crystal; space group; functional; result
dicobalt carbide; Pnnm, No. 58; r²SCAN; "unit cell volume 53.24 Å³; number of atoms in the cell 6"
nickel monogermanide; P213, No. 198; PET-MAD-S 1.6 (machine-learned potential); "unit-cell volume 103.1 Å³; number of atoms in the cell 8; volume per atom 12.89 Å³"
AlZnTi3; Cmcm, No. 63; PET-OMat-S (machine-learned potential); "unit-cell volume 323.9 Å³; number of formula units Z 4"
ZnInYLa; F-43m, No. 216; rev-vdW-DF2; unit cell volume (16 atoms) 430.8 Å³
chalcopyrite magnesium silicon nitride; -; GGA-PBEsol; "unit cell volume 169.8 Å³; number of formula units Z 4; volume per atom 10.61 Å³"
lead(IV) fluoride; I4/mmm, No. 139; PET-OMat-S+D3(BJ) (machine-learned potential); unit cell volume (10 atoms) 153.5 Å³
IrGe; Pnma, No. 62; MACE-MPA-0 (machine-learned potential); "unit cell volume 127.5 Å³; number of atoms in the cell 8; volume per atom 15.93 Å³"
Pt2WGa; Fm-3m; WC; "volume of the unit cell (Z = 4) 246.9 Å³; volume per atom 15.43 Å³"
RuSnPb; Ima2; PET-OMat-S (machine-learned potential); "volume of the conventional unit cell 254.3 Å³; number of atoms in the cell 12"
Cu2As; P4/nmm, No. 129; GGA-PBEsol; volume of the conventional unit cell (6 atoms) 82.35 Å³
CuFe4Sc5; P4/mmm, No. 123; PET-OMat-S (machine-learned potential); "cell volume (Z = 1) 156.1 Å³; volume per atom 15.61 Å³"
tetragonal Mn3Ge; -; r²SCAN; unit-cell volume (8 atoms) 102.7 Å³
PbCa3; Pm-3m, No. 221; PET-OMAD-S (machine-learned potential); "unit-cell volume 124.7 Å³; number of atoms in the cell 4"
RuSr2Si; R3m, No. 160; r²SCAN+rVV10; cell volume (hexagonal axes, 12 atoms) 368.9 Å³
InScTe3; P21/m, No. 11; optB88-vdW; "cell volume 345.6 Å³; number of formula units Z 2"
CdHgTe2; Pmc21, No. 26; GGA-PBEsol; "volume of the unit cell 275.0 Å³; number of formula units Z 2"